| Crystal | Space group | Method | Result |
|---|---|---|---|
| PoBiBr | P3m1 | HSE06+D3 | unit-cell volume (Z = 1) 107.6 Å³ |
| trigonal KTlAu2Te2 | P-3m1, #164 | PBEsol | unit-cell volume 177.8 Å³; number of atoms in the cell 6 |
| orthorhombic Cs2S3 | Cmc2_1, #36 | PBE | unit-cell volume (Z = 4) 735.7 Å³; volume per atom 36.78 Å³ |
| tetragonal Co2Ni | I4/mcm, #140 | PET-OMat-S (machine-learned potential) | unit-cell volume 137.5 Å³; number of formula units Z 4; volume per atom 11.46 Å³ |
| rhombohedral InGaMgO4 | R3m, #160 | LDA | unit-cell volume (hexagonal axes, 21 atoms) 241.9 Å³ |
| rhombohedral Zr5C4 | R-3m, #166 | GAM | unit-cell volume (hexagonal axes) 389.3 Å³; number of formula units Z 3 |
| HfPd | Pm-3m | LDA | unit-cell volume 34.46 Å³; number of atoms in the cell 2; volume per atom 17.23 Å³ |
| Nb | Im-3m | PBE | unit-cell volume 36.19 Å³; number of atoms in the cell 2 |
| L12 Ni3Fe | Pm-3m | r2SCAN | unit-cell volume (4 atoms) 43.36 Å³ |
| tetragonal K4PtAu2 | I-42d, #122 | r2SCAN | unit-cell volume 918.1 Å³; number of formula units Z 4; volume per atom 32.79 Å³ |
| HfZrPt6 | P4/mmm | r2SCAN | unit-cell volume 129.4 Å³; number of formula units Z 1; volume per atom 16.17 Å³ |
| Ca2MnIr4Ge3 | P-4m2 | r2SCAN | unit-cell volume (Z = 1) 178.9 Å³; volume per atom 17.89 Å³ |